Simulation summary

[r2SCAN] Pt-Ga-Bi compound Pt₂Ga₂Bi (space group I4/mmm): states at the Fermi level per eV per atom of its element (Pt 5d) = 0.27, states at the Fermi level per eV per atom of its element (Ga 4s) = 0.068, states at the Fermi level per eV per atom of its element (Ga 4p) = 0.24, states at the Fermi level per eV per atom of its element (Bi 6s) = 0.034, states at the Fermi level per eV per atom of its element (Bi 6p) = 0.64